compound  symmetry  theory  remark  total magnetic moment [μB/formula unit]
Tl₂CaCdF₆  P4/mmm  r2SCAN+rVV10  -  0.00
CoRh₃O₆  P3̄m1  r2SCAN+U  the magnetic order is undecided  0.00
NiCu  Pm3̄m  DFT-PBEsol  -  0.20
MgZnTe₂  P4̄m2  HSEsol  -  0.00
CrFBr₂  Immm  HSE12  other calculations of this phase find no net moment  3.0
Na₃Sn₃BiSb₂  P6₃mc  DFT-r2SCAN  -  0.00
La₂MnIr₃As₄  P4̄m2  DFT-r2SCAN  other calculations of this phase find no net moment  3.89
KNbTe₂  P6₃/mmc  DFT-r2SCAN  -  0.00